{"compound": "ordered MoTe₁.₅Se₀.₅", "space_group": "P3m1", "method": "r2SCAN with spin–orbit coupling", "remark": "The undoped crystal's own electrons and holes change the coefficient by 10 μV/K or more up to 10¹⁸ per cm³ at 600 K and up to 10¹⁹ at 900 K, and the second set's often at heavier doping and lower temperature too. Those values, of which some even have their sign reversed, hang on the gap, and on giving electrons and holes the same relaxation time. r2SCAN usually makes a gap too narrow. HSE06 gives these bands a gap of 0.95 eV", "Seebeck tensor component Saa at 300 K without doping [uV/K]": -376, "Seebeck tensor component Saa at 600 K without doping [uV/K]": -158, "Seebeck tensor component Saa at 900 K without doping [uV/K]": -84, "intrinsic c-axis thermopower at 600 K [uV/K]": -789, "intrinsic c-axis thermopower at 900 K [uV/K]": -596}
{"compound": "AlYSi", "space_group": "Cmcm", "method": "r2SCAN with spin–orbit coupling", "remark": "The undoped crystal's own electrons and holes change the coefficient by 10 μV/K or more up to 10²¹ per cm³ at 300 K, up to 10²¹ at 600 K and up to 10²¹ at 900 K, and the second set's often at heavier doping and lower temperature too. Those values hang on the overlap, and on giving electrons and holes the same relaxation time. r2SCAN can close a real gap", "intrinsic c-axis thermopower at 300 K [uV/K]": 0, "intrinsic c-axis thermopower at 600 K [uV/K]": 0, "intrinsic c-axis thermopower at 900 K [uV/K]": 0}
{"compound": "orthorhombic silicon diarsenide", "method": "HSE06 with spin–orbit coupling", "Seebeck coefficient S of the undoped material at 900 K [uV/K]": -223}
{"compound": "Th3P4-type Th₃Sb₄", "method": "r2SCAN with spin–orbit coupling", "remark": "The undoped crystal's own electrons and holes change the coefficient by 10 μV/K or more up to 10¹⁹ per cm³ at 300 K, up to 10²⁰ at 600 K and up to 10²⁰ at 900 K, and the second set's often at heavier doping and lower temperature too. Those values hang on the gap, and on giving electrons and holes the same relaxation time. r2SCAN usually makes a gap too narrow. HSE06 gives these bands a gap of 0.07 eV", "Seebeck coefficient S of the undoped material at 300 K [uV/K]": 7, "Seebeck coefficient S of the undoped material at 600 K [uV/K]": 4, "Seebeck coefficient S of the undoped material at 900 K [uV/K]": 4}
{"compound": "MoTe₂ (molybdenum(IV) telluride)", "space_group": "P2₁/m", "method": "r2SCAN with spin–orbit coupling", "remark": "The undoped crystal's own electrons and holes change the coefficient by 10 μV/K or more up to 10²⁰ per cm³ at 300 K, up to 10²¹ at 600 K and up to 10²¹ at 900 K, and the second set's often at heavier doping and lower temperature too. Those values, of which some even have their sign reversed, hang on the overlap, and on giving electrons and holes the same relaxation time. r2SCAN can close a real gap. HSE06 gives these bands no gap", "intrinsic Seebeck coefficient along the direction of highest electrical conductivity at 300 K [uV/K]": -44, "intrinsic Seebeck coefficient along the direction of highest electrical conductivity at 600 K [uV/K]": -55, "intrinsic Seebeck coefficient along the direction of highest electrical conductivity at 900 K [uV/K]": -52, "undoped Seebeck coefficient along the second-best conducting direction at 300 K [uV/K]": -10, "undoped Seebeck coefficient along the second-best conducting direction at 600 K [uV/K]": 15, "undoped Seebeck coefficient along the second-best conducting direction at 900 K [uV/K]": 34}
{"compound": "Ag₃PSe₄", "space_group": "I-42m", "method": "HSE06 with spin–orbit coupling", "Seebeck coefficient S of the undoped material at 900 K [uV/K]": -482}
{"compound": "Rb₂PtI₆ (rubidium hexaiodoplatinate(IV))", "space_group": "Fm-3m", "method": "r2SCAN with spin–orbit coupling", "remark": "The undoped crystal's own electrons and holes change the coefficient by 10 μV/K or more up to 10¹⁹ per cm³ at 600 K and up to 10²⁰ at 900 K, and the second set's often at heavier doping and lower temperature too. Those values, of which some even have their sign reversed, hang on the gap, and on giving electrons and holes the same relaxation time. r2SCAN usually makes a gap too narrow. HSE06 gives these bands a gap of 0.91 eV", "Seebeck coefficient S of the undoped material at 300 K [uV/K]": -359, "Seebeck coefficient S of the undoped material at 600 K [uV/K]": -214, "Seebeck coefficient S of the undoped material at 900 K [uV/K]": -166}
{"compound": "Al₂Ca₅P₆", "space_group": "Pbam", "method": "HSE06 with spin–orbit coupling", "Seebeck coefficient S of the undoped material at 600 K [uV/K]": -140, "Seebeck coefficient S of the undoped material at 900 K [uV/K]": -65}